Computed values

- BaSrPtO3 (C2/m): DFT-r2SCAN heat of formation -2.23 eV per atom
- BiCrGeO5 (C2/c): r2SCAN+U+rVV10 heat of formation -1.89 eV per atom
- hexagonal Zr3Ti3SiAs2 (#189): DFT-r2SCAN heat of formation -1.05 eV per atom
- rhombohedral TlInSe2 (#160): DFT-r2SCAN heat of formation -0.65 eV per atom
- CdAlGeAs3 (I-4): r2SCAN+rVV10 heat of formation -0.28 eV per atom
- tetragonal SrMgAu2 (#123): DFT-HSE06 heat of formation -0.57 eV per atom
- hexagonal Laves phase CaMg2: DFT-PBEsol heat of formation -0.12 eV per atom [measured: formation enthalpy = -40.2 kJ/mol, or -0.139 eV/atom (Laves phase, 298 K, Sn solution calorimetry)]
- monoclinic Ca2MnRuO6 (#11): r2SCAN+U heat of formation -2.37 eV per atom
- tetragonal Zr2InGa (#123): DFT-HSE06 heat of formation -0.53 eV per atom
- Sn2GeSe4 (C2/m): DFT-HSE06 heat of formation -0.26 eV per atom
- cubic ScNi4In (#216): DFT-r2SCAN heat of formation -0.40 eV per atom
- LiF: PET-OMATPES (a learned potential that was trained on r2SCAN), at its own relaxed structure and not DFT's heat of formation -3.22 eV per atom [measured: formation enthalpy = -611.7 kJ/mol (298 K)]